{"compound": "monoclinic Li2CeSe3", "space_group": "C2/m", "method": "DFT (r2SCAN)", "electric field gradient Vzz at Ce [×10²¹ V/m²]": 3.15, "quadrupole asymmetry parameter for cerium": 0.05}
{"compound": "ScNbO4", "space_group": "C2/m", "system": "at 300 K", "method": "DFT (r2SCAN)", "lattice component of thermal conductivity (κl) [W/m-K]": 9.3, "lattice thermal conductivity κl in the absence of isotopic disorder [W/m-K]": 9.3, "phonon thermal conductivity κph in grains of size 100 nm [W/m-K]": 6.2, "lattice heat diffusivity [mm²/s]": 4.1, "CV [MJ/(m³ K)]": 2.27, "heat-capacity-weighted anharmonic linewidth-to-frequency ratio in percent": 2.1}
{"compound": "orthorhombic TiPtSi", "space_group": "Pnma", "system": "neutral Si antisite on the Pt site (SiPt), 24-atom cell, from the pure elements", "method": "r2SCAN+SOC", "remark": "doubtful: it includes the strain energy of another functional's geometry", "formation energy [eV]": 2.39}
{"compound": "rhombohedral K2ZnGeF6", "space_group": "R-3", "method": "DFT (r2SCAN)", "hole effective mass mh* in the (001) plane [m₀]": 1.1, "effective hole mass along the crystallographic c axis [m₀]": 1.2}
{"compound": "orthorhombic VSnAs2", "space_group": "Pmmn", "method": "r2SCAN+rVV10", "max. atomic moment [μ_B]": 1.87, "magnetization [T]": 0.00, "modulus of the electron spin polarization P(EF) [%]": 0.00, "energy gain of the FM state over the most stable alternative spin configuration [meV per magnetic atom]": -104}
{"compound": "Ti6NiAl2", "space_group": "P-62m", "method": "DFT (r2SCAN)", "absorptive part of the interband relative permittivity at 0.5 eV": 41, "absorptive part of the interband relative permittivity at 0.75 eV": 28, "absorptive part of the interband relative permittivity at 1 eV": 26, "absorptive part of the interband relative permittivity at 1.25 eV": 30, "absorptive part of the interband relative permittivity at 1.5 eV": 27, "absorptive part of the interband relative permittivity at 2 eV": 20}
{"compound": "orthorhombic Cd4Se3S", "space_group": "Pmn21", "system": "substitutional In impurity at the Cd site (InCd), site 2a at 0 0.83 0.48", "method": "r2SCAN+rVV10 with HSE06 band edges", "transition level ε(+/0) measured from the VBM [eV]": 1.70, "transition level ε(+/0) measured down from the CBM [eV]": 0.02}
{"compound": "hexagonal Sr2Pt3Zn", "space_group": "P63/mmc", "method": "DFT (r2SCAN)", "modulus of rigidity [GPa]": 40.2, "Young's modulus (Y) [GPa]": 107, "Poisson coefficient": 0.33, "D_calc [g/cm^3]": 11.4, "K [GPa]": 105, "elastic anisotropy (universal index)": 0.46}
{"compound": "pyrite-type GeN2", "system": "H interstitial defect (H_i), in the growth that favours it most", "method": "r2SCAN with HSE06 band edges", "formation energy ΔEf with the Fermi level at the center of the bandgap [eV]": 2.96}
{"compound": "a-Si3N4 gate dielectric on GaN(0001)", "method": "r2SCAN with dielectric-dependent hybrid r2SCAN band edges", "remark": "this method missed its lab check", "VBO (barrier for holes) [eV]": -0.69, "CBM of Si3N4 above the VBM of GaN [eV]": 5.50, "lab value": "the interface of GaN with Si3N4: valence band offset 0.4 eV (Si3N4's edge is the higher, (0001) face, type II alignment, GaN (0001) surface, photoemission)"}
{"compound": "LiBC4O8", "space_group": "Pnma", "method": "DFT (r2SCAN)", "electric field gradient Vzz at Li [×10²¹ V/m²]": 0.142, "quadrupole asymmetry parameter for lithium": 0.88, "absolute value of eQV_zz/h at the lithium nucleus [MHz]": 0.137, "highest nuclear quadrupole resonance frequency of lithium [MHz]": 0.077, "electric field gradient Vzz at B [×10²¹ V/m²]": -0.52, "quadrupole asymmetry parameter for boron": 0.78}
{"compound": "amorphous Ta89Sc11 oxide", "method": "r2SCAN+rVV10", "remark": "a learned potential made the glass", "Cahill-Watson-Pohl minimum thermal conductivity at T = 300 K [W/m-K]": 0.78, "high-temperature minimum thermal conductivity (Cahill model) [W/m-K]": 0.84, "longitudinal sound speed cL [km s⁻¹]": 4.06, "S-wave velocity [km s⁻¹]": 2.28}
{"compound": "monoclinic Pd2SnSi", "space_group": "P21/m", "method": "DFT (r2SCAN)", "reflectance (λ = 450 nm) [%]": 51, "reflectance (λ = 550 nm) [%]": 56, "reflectance (λ = 633 nm) [%]": 57, "reflectance (λ = 650 nm) [%]": 57}
{"compound": "tetragonal AgNiF4", "space_group": "I41md", "method": "DFT (r2SCAN)", "ΔHf [eV atom⁻¹]": -1.78}
{"compound": "triclinic Bi4V2O11", "space_group": "P-1", "system": "H interstitial defect (H_i)", "method": "r2SCAN with HSE06 band edges", "number of unpaired electrons per defect of charge +1": 0.00, "number of unpaired electrons per defect of charge 0": 1}
{"compound": "MgZr3", "space_group": "P4/mmm", "method": "DFT (r2SCAN)", "electric field gradient Vzz at Mg [×10²¹ V/m²]": -1.00, "quadrupole asymmetry parameter for magnesium": 0.00, "absolute value of eQV_zz/h at the magnesium nucleus [MHz]": 4.83, "highest nuclear quadrupole resonance frequency of magnesium [MHz]": 1.45}
{"compound": "RbCoHfS3", "space_group": "P21/m", "method": "DFT (r2SCAN)", "E(VB) − E(VB−1) in the spin channel of the valence-band maximum [eV]": 0.38}
{"compound": "triclinic C8H8ClN3O5Ru", "space_group": "P-1", "method": "r2SCAN+rVV10", "NN O–H separation [Å]": 1.01, "NN N–H separation [Å]": 1.02, "NN C–H separation [Å]": 1.08, "NN C–O separation [Å]": 1.14, "NN C–N separation [Å]": 1.29, "NN Ru–C separation [Å]": 1.85}
{"compound": "monoclinic AgGe3Te4", "space_group": "Pm", "method": "r2SCAN+rVV10", "DOS at EF [per eV per atom]": 0.34}
{"compound": "cubic BaSr3F8", "space_group": "Pm-3m", "system": "substitutional Y impurity at the Sr site (YSr), in the growth that favours it most", "method": "r2SCAN with HSE06 band edges", "remark": "further charges may be stable", "formation energy ΔEf with the Fermi level at the center of the bandgap [eV]": -2.62}
{"compound": "tetragonal Mg2RhPd", "space_group": "P4/mmm", "method": "DFT (r2SCAN)", "PDOS(EF) of rhodium 4d orbitals per eV per atom of Rh": 0.35, "PDOS(EF) of palladium 4d orbitals per eV per atom of Pd": 0.073}
{"compound": "orthorhombic YMgSi2", "space_group": "Pnma", "method": "DFT (r2SCAN)", "mean Y Bader volume [Å3]": 16.8, "mean Mg Bader volume [Å3]": 6.5, "mean Si Bader volume [Å3]": 27.9}
{"compound": "tetragonal lanthanum aluminum germanide", "space_group": "I41md", "system": "conduction-band electrons", "method": "HSE06 + SOC", "thermopower S with 1e+18 carriers/cm³ at 900 K [μV/K]": 6, "thermopower S with 1e+19 carriers/cm³ at 900 K [μV/K]": 5, "thermopower S with 1e+20 carriers/cm³ at 900 K [μV/K]": -11, "thermopower S with 1e+21 carriers/cm³ at 900 K [μV/K]": -85}
{"compound": "PdPt2Sb2", "space_group": "R-3m", "system": "+1% uniaxial strain along [1-100]", "method": "PET-OMat-S (machine-learned potential)", "lowest q = 0 optical phonon frequency ν_opt (minus sign if imaginary) [cm-1]": 56.29}